First-principles data

| Formula | Symmetry | Theory | Highest Γ-point phonon frequency without LO–TO splitting (HSE06) [1/cm] |
|---|---|---|---|
| K2Cu3Ge5O14 | P-1, #2 | hybrid DFT (HSE06) | 909 |